Q: What does r2SCAN give for Fe2Rh3Si (space group P2/m)?
A: The volume per atom is 12.9 Å3/atom.

Q: What does r²SCAN+U give for LaCo2F7 (space group P212121)?
A: The volume per atom is 13.4 Å3/atom.

Task: estimate the r2SCAN result for RuB4 (space group Pmmn).
Answer: volume per atom 8.1 Å3/atom

Task: estimate the r2SCAN result for Ag6Zn (space group R-3m).
Answer: volume per atom 16.9 Å3/atom